Simulation summary

DFT (PBEsol) predicts that CuSrSeF (space group #129) has a unit cell volume of 140.5 Å³ and a number of formula units Z of 2.
r2SCAN meta-GGA predicts that ZnNi2Co (space group #123) has a volume of the unit cell of 44.52 Å³, a number of atoms in the cell of 4 and a volume per atom of 11.13 Å³.
r2SCAN meta-GGA gives Ga4NP2Sb (space group Pm) a volume of the conventional unit cell of 157.9 Å³ and a number of formula units Z of 1.
r2SCAN+rVV10 predicts that RuTiGe (space group #189) has a volume of the conventional unit cell of 133.3 Å³, a number of atoms in the cell of 9 and a volume per atom of 14.81 Å³.